Calculated properties

According to hybrid DFT (HSE06), hcp metallic silver has a N(E) within ~0.4 eV of EF of 0.252 states/eV per atom and a highest phonon frequency at q = 0 for the cell used in the calculation of 156.9 1/cm.
At the DFT (PBEsol) level, Ti2Cr2CN3 [Cmm2] shows a N(E) within ~0.4 eV of EF of 0.533 states/eV per atom and a largest local spin magnetic moment μ_spin of 1.967 μB.
According to DFT (r2SCAN), Cr₂ZrTiN₄ (chromium zirconium titanium nitride) [C2/m, No. 12] (↑↑ spin arrangement) has a N(E) within ~0.4 eV of EF of 0.251 states/eV per atom, a spin polarization around the Fermi energy of -61.88 % and a largest local spin magnetic moment μ_spin of 2.562 μB.
At the HISS level, Ti₂Co₃Ge (titanium cobalt germanide) [P6₃/mmc, No. 194] shows a N(E) within ~0.4 eV of EF of 0.536 states/eV per atom.
According to rev-vdW-DF2, Sn3TiTe8 [C2/m] has a N(E) within ~0.4 eV of EF of 0.588 states/eV per atom.
According to HSE12, L12 TiPd₃ (remark: doubtful: the average over energy may be far from the value at the Fermi level itself, and can even change the other way) has a N(E) within ~0.4 eV of EF of 0.241 states/eV per atom.
According to DFT (r2SCAN), a neutral Ca-on-Bi antisite defect (Ca_Bi) in intermetallic Ca₂GaBi₄ [I4/mmm, No. 139] (supercell of 28 atoms) has a N(E) within ~0.4 eV of EF of 0.370 states/eV per atom.
At the DFT (r2SCAN) level, Gd₆TaO₁₂ (gadolinium tantalum oxide) [R-3, No. 148] shows a N(E) within ~0.4 eV of EF of 0.233 states/eV per atom, a spin polarization around the Fermi energy of 93.13 % and a largest local spin magnetic moment μ_spin of 6.730 μB.